Calculated properties

Crystal & Space group & Method & Remark & Result \\
\hline
WB & P2_1/m, No. 11 & HISS & - & unit-cell volume (4 atoms) 40.66 Å³; volume per atom 10.16 Å³ \\
NbCoSn & P-62m, No. 189 & DFT (PBEsol) & - & conventional cell volume 143.1 Å³; number of atoms in the cell 9 \\
A15 Nb3Sb & - & hybrid DFT (HSE06) & - & cell volume V 145.1 Å³; number of atoms in the cell 8 \\
Zr3Te2Se & R32, No. 155 & rMS-RPBEl & - & unit cell volume (hexagonal axes) 407.9 Å³; number of atoms in the cell 18 \\
MoCo & R-3m, No. 166 & DFT (PBE) & not the ground state & unit-cell volume (hexagonal axes, Z = 3) 79.98 Å³ \\
Mg2SnO4 & Pbam, No. 55 & MACE-MPA-0 (machine-learned potential) & - & conventional cell volume 161.6 Å³; number of atoms in the cell 14; volume per atom 11.54 Å³ \\
TaNbCN & P3m1, No. 156 & PET-OMat-S (machine-learned potential) & - & volume of the unit cell (4 atoms) 45.34 Å³ \\
Sr3BiCrO3 & P6_3/m, No. 176 & DFT (r2SCAN) & - & conventional cell volume 343.8 Å³; number of formula units Z 2 \\
Sb4Ta2O11 & P-1 & SevenNet-l3i5 (machine-learned potential) & - & volume of the conventional unit cell (34 atoms) 515.9 Å³ \\
CsHo2CuSe4 & Cmcm, No. 63 & DFT (PBE) & - & volume of the conventional unit cell (32 atoms) 878.4 Å³ \\
LaRu12 & I4/mmm, No. 139 & PET-OMat-S (machine-learned potential) & - & volume of the unit cell 408.7 Å³; number of formula units Z 2 \\
Al5P4Sb & Imm2, No. 44 & r²SCAN+D4 & - & cell volume V 437.4 Å³; number of formula units Z 2 \\
Mg2Hg4SeS5 & Cm, No. 8 & DFT (PBEsol) & doubtful: it relaxed to a cell whose proportions differ from the given one's by over 8% & unit cell volume 597.7 Å³; number of formula units Z 2 \\
CsCl-type ScCu & - & PBE0 & - & volume of the unit cell 34.74 Å³; number of formula units Z 1 \\
HfTi2IrSi4 & Pm, No. 6 & DFT (PBEsol) & - & unit cell volume 118.1 Å³; number of atoms in the cell 8 \\
Cs4Mn3Br12 & Cmmm, No. 65 & r²SCAN+U & - & conventional cell volume 1269 Å³; number of formula units Z 2 \\